We ran GGA-PBEsol on rock-salt PbSe (Fm-3m) and found that its cell volume V is 227.1 Å³ and its number of atoms in the cell is 8.
We ran r2SCAN+U+rVV10 on TlMnF4 (C2/c) and found that its cell volume V is 352.8 Å³ and its number of atoms in the cell is 24.